## As₅P, 2D form
HSE results
calculated smallest direct gap: 0.787 eV

## rhombohedral AlCd₃O₆Sc (R3m, No. 160), at 4 GPa
r2SCANh results
calculated smallest direct gap: 1.959 eV

## trigonal Ga₂GeO₆Si (P31m, No. 157)
DSH results
calculated smallest direct gap: 6.030 eV

## orthorhombic Lu₂MgO₄ (Imma, No. 74)
r2SCAN+D3(BJ)-ATM results
calculated smallest direct gap: 4.189 eV

## orthorhombic silver aluminate, -1% biaxial strain in the (001) plane
GLLB-SC results
calculated smallest direct gap: 2.586 eV

## rhombohedral MoO₆W (R3m, No. 160)
r2SCAN0 results
calculated smallest direct gap: 4.364 eV

## CuC2N3 (Cmcm)
GW (G₀W₀@r2SCAN) results
calculated smallest direct gap: 3.433 eV

## monoclinic HfSSe₃Ti (Pm, No. 6)
r2SCAN+D3(BJ) results
remark: doubtful: the gap is so narrow that the bands may be crossed or inverted
calculated smallest direct gap: 0.315 eV